Simulation summary

AM05 run on CsRb3Pb4I12 (space group Pm) (remark: doubtful: it includes the strain energy of another functional's geometry) finished: energy of formation = -1.07 eV/atom
r2SCAN+rVV10 run on Cu4SnO4 (space group P1) finished: energy of formation = -0.94 eV/atom
r²SCAN run on Bi3ScO6 (space group R-3) finished: energy of formation = -1.87 eV/atom
r2SCAN+rVV10 run on CO2 (space group P42/mnm) finished: energy of formation = -1.38 eV/atom
r2SCAN+rVV10 run on Rb2Ba2US6 (space group C2/m) finished: energy of formation = -1.81 eV/atom
r²SCAN run on NiAs-type CoS (space group P63/mmc) finished: energy of formation = -0.37 eV/atom; vs measured: formation enthalpy -82.8 kJ/mol
r²SCAN run on Rb6Ti2O7 (space group P21/c) finished: energy of formation = -2.39 eV/atom
LAK run on HfAlGe (space group Cmcm) finished: energy of formation = -0.37 eV/atom